Simulation summary

formula & symmetry & system & functional & result & experiment \\
\hline
CuBaAs & P-6m2 & - & GGA-PBEsol & elastic constant C44 31.63 GPa; Poisson's ratio (Hill average) 0.241; longitudinal speed of sound in a polycrystal 4.140 km/s; transverse speed of sound in a polycrystal 2.419 km/s; elastic Debye temperature 276.4 K & - \\
triclinic FeThI$_{5}$Br & P1, no. 1 & - & r2SCAN+U & density 4.75 g/cm³; energy above competing phases 62 meV/atom & - \\
monoclinic thallium indium disulfide & C2/c, no. 15 & - & r2SCAN+rVV10 & electron effective mass 0.28 m_e & - \\
La3Ni7B2 & R-3m & (0001) surface & PET-MAD & transition-state energy for splitting N2 by a learned potential, which relaxed the structures -0.17 eV; adsorption energy of whole N2 by a learned potential, which relaxed the structures -1.29 eV; energy of N2's fragments side by side by a learned potential, which relaxed the structures -0.56 eV & - \\
antifluorite Na2Se & Fm-3m & at 2 GPa & GGA-PBE & hole mass (harmonic mean over directions) 0.763 m_e & - \\
beta-quartz germania & P6$_{2}$22, no. 180 & - & HSE06@PBE & computed smallest direct gap 5.183 eV & GeO2 (rutile, P42/mnm): band gap 4.68 eV \\
cubic disodium oxide & Fm-3m, no. 225 & at p = 5 GPa & PBE0@PBE & computed smallest direct gap 4.586 eV & - \\
BeHgS2 & R3m & - & GGA-PBEsol & lowest optical phonon at the zone centre (negative if imaginary) 54.30 cm⁻¹ & - \\
cubic Na$_{2}$AcIn & Fm-3m, no. 225 & - & r²SCAN & density 5.39 g/cm³; cohesive energy 2.11 eV/atom; states at Fermi level 0.233 per eV per atom & - \\
BiSI & I41md & - & r2SCAN+rVV10 & density 6.00 g/cm³; energy above competing phases 43 meV/atom; cohesive energy 2.82 eV/atom & BiSI (Pnma): density 6.87 g/cm³ (298 K, X-ray) \\
rhombohedral ordered In$_{0.5}$Ga$_{0.5}$S & R3m, no. 160 & free-standing 2D crystal, 2-layer slab & PET-OMAD-S+D3(BJ) (machine-learned potential) & cleavage energy 0.48 J/m2 & - \\
Cs2AgCuCl6 & Fm-3m & - & r2SCAN+rVV10 & density 4.33 g/cm³; energy above competing phases 11 meV/atom; cohesive energy 3.11 eV/atom; states at Fermi level 0.27 per eV per atom & - \\
tetragonal Yb$_{5}$Ag$_{3}$ & I4/mcm, no. 140 & - & r²SCAN & formation energy -0.29 eV/atom & - \\
rhombohedral K$_{2}$BaW$_{2}$O$_{8}$ & R-3m, no. 166 & - & r²SCAN & electronic permittivity 2.85; lowest optical vibration at Γ -25 cm⁻¹; highest vibration at Γ, with the longitudinal shift 952 cm⁻¹ & - \\
pyrite-type ruthenium diselenide & - & at p = 3 GPa & HSE06@PBE & computed band gap 0.95 eV & RuSe2 (pyrite, Pa-3) at ambient pressure: optical gap 1.0 eV (polycrystal) \\
hexagonal InAlO$_{3}$ & P6$_{3}$/mmc, no. 194 & - & HSE & computed least direct gap 4.39 eV & - \\